DFT results

MgAg6Al2 (C2/c)
functional: r²SCAN
Vzz at the Mg nucleus: -0.15 ×10²¹ V/m²
Mg-site field-gradient asymmetry parameter: 0.21
magnitude of the Mg quadrupole coupling constant: 0.710 MHz
Mg NQR frequency ν_NQR (highest line): 0.211 MHz
Vzz at the Al nucleus: -0.46 ×10²¹ V/m²
Al-site field-gradient asymmetry parameter: 0.47

YTiSbO6 (P-31c)
functional: r²SCAN
Vzz at the Y nucleus: -1.63 ×10²¹ V/m²
Y-site field-gradient asymmetry parameter: 0.00
Vzz at the Ti nucleus: 1.73 ×10²¹ V/m²
Ti-site field-gradient asymmetry parameter: 0.00
magnitude of the Ti quadrupole coupling constant: 10.3 MHz
Ti NQR frequency ν_NQR (highest line): 2.21 MHz

Cs2ZnTiS4 (Fddd)
functional: r2SCAN+rVV10
Vzz at the Cs nucleus: 3.75 ×10²¹ V/m²
Cs-site field-gradient asymmetry parameter: 0.38
magnitude of the Cs quadrupole coupling constant: 0.311 MHz
Cs NQR frequency ν_NQR (highest line): 0.066 MHz
Vzz at the Zn nucleus: -2.65 ×10²¹ V/m²
Zn-site field-gradient asymmetry parameter: 0.03

Cs2SrHgCl6 (Fm-3m)
functional: r2SCAN+rVV10
Vzz at the Cs nucleus: 0.00 ×10²¹ V/m²
Vzz at the Sr nucleus: 0.00 ×10²¹ V/m²
Vzz at the Hg nucleus: 0.00 ×10²¹ V/m²
Vzz at the Cl nucleus: 8.41 ×10²¹ V/m²
Cl-site field-gradient asymmetry parameter: 0.00
magnitude of the Cl quadrupole coupling constant: 16.6 MHz

MgHPO3·6H2O (R3)
functional: r2SCAN+rVV10
Vzz at the Mg nucleus: 0.00 ×10²¹ V/m²
Vzz at the P nucleus: -2.06 ×10²¹ V/m²
P-site field-gradient asymmetry parameter: 0.00

TiPd6Al5 (Immm)
functional: r²SCAN
Vzz at the Ti nucleus: 0.91 ×10²¹ V/m²
Ti-site field-gradient asymmetry parameter: 0.29
magnitude of the Ti quadrupole coupling constant: 5.41 MHz
Ti NQR frequency ν_NQR (highest line): 1.15 MHz

La5GeSe4 (I4/m)
functional: r2SCAN+rVV10
Vzz at the Ge nucleus: 2.78 ×10²¹ V/m²
Ge-site field-gradient asymmetry parameter: 0.00
magnitude of the Ge quadrupole coupling constant: 13.2 MHz
Ge NQR frequency ν_NQR (highest line): 2.20 MHz
Vzz at the Se nucleus: 1.31 ×10²¹ V/m²
Se-site field-gradient asymmetry parameter: 0.52

Nb3MoSeS7 (R3m)
functional: r2SCAN+rVV10
Vzz at the Mo nucleus: -7.66 ×10²¹ V/m²
Mo-site field-gradient asymmetry parameter: 0.00
magnitude of the Mo quadrupole coupling constant: 4.08 MHz
Mo NQR frequency ν_NQR (highest line): 1.22 MHz
Vzz at the Se nucleus: -11.1 ×10²¹ V/m²
Se-site field-gradient asymmetry parameter: 0.00

SrPdCuP2 (I-4m2)
functional: r²SCAN
Vzz at the Sr nucleus: -0.78 ×10²¹ V/m²
Sr-site field-gradient asymmetry parameter: 0.00
magnitude of the Sr quadrupole coupling constant: 5.74 MHz
Sr NQR frequency ν_NQR (highest line): 0.957 MHz
Vzz at the Cu nucleus: 0.44 ×10²¹ V/m²
Cu-site field-gradient asymmetry parameter: 0.00

SrCa4Rh2 (Ima2)
functional: r²SCAN
Vzz at the Sr nucleus: 3.95 ×10²¹ V/m²
Sr-site field-gradient asymmetry parameter: 0.31
magnitude of the Sr quadrupole coupling constant: 29.1 MHz
Sr NQR frequency ν_NQR (highest line): 4.81 MHz

Sr2Ag2BiSb (P-6m2)
functional: r2SCAN+rVV10
Vzz at the Sr nucleus: 0.32 ×10²¹ V/m²
Sr-site field-gradient asymmetry parameter: 0.00
magnitude of the Sr quadrupole coupling constant: 2.32 MHz
Sr NQR frequency ν_NQR (highest line): 0.387 MHz
Vzz at the Bi nucleus: -27.2 ×10²¹ V/m²
Bi-site field-gradient asymmetry parameter: 0.00

Fe2SiP (Pmc2_1)
functional: r²SCAN
Vzz at the Si nucleus: -3.44 ×10²¹ V/m²
Si-site field-gradient asymmetry parameter: 0.12
Vzz at the P nucleus: -4.37 ×10²¹ V/m²
P-site field-gradient asymmetry parameter: 0.13

ThBeSn (P6_3/mmc)
functional: r²SCAN
Vzz at the Th nucleus: 7.75 ×10²¹ V/m²
Th-site field-gradient asymmetry parameter: 0.00
magnitude of the Th quadrupole coupling constant: 583 MHz
Th NQR frequency ν_NQR (highest line): 175 MHz
Vzz at the Be nucleus: -0.10 ×10²¹ V/m²
Be-site field-gradient asymmetry parameter: 0.00

KPH4 (Cmcm)
functional: r²SCAN
Vzz at the K nucleus: -3.44 ×10²¹ V/m²
K-site field-gradient asymmetry parameter: 0.02
magnitude of the K quadrupole coupling constant: 5.02 MHz
K NQR frequency ν_NQR (highest line): 2.51 MHz
Vzz at the P nucleus: -13.1 ×10²¹ V/m²
P-site field-gradient asymmetry parameter: 0.74

CrB-type NbB (Cmcm)
functional: r²SCAN
Vzz at the Nb nucleus: 2.48 ×10²¹ V/m²
Nb-site field-gradient asymmetry parameter: 0.11
magnitude of the Nb quadrupole coupling constant: 19.2 MHz
Nb NQR frequency ν_NQR (highest line): 3.19 MHz
Vzz at the B nucleus: 0.27 ×10²¹ V/m²
B-site field-gradient asymmetry parameter: 0.97

CrSn2F6 (P-1)
functional: r2SCAN+U+rVV10
Vzz at the Cr nucleus: 2.74 ×10²¹ V/m²
Cr-site field-gradient asymmetry parameter: 0.55
magnitude of the Cr quadrupole coupling constant: 9.93 MHz
Cr NQR frequency ν_NQR (highest line): 5.20 MHz
Vzz at the Sn nucleus: -18.4 ×10²¹ V/m²
Sn-site field-gradient asymmetry parameter: 0.16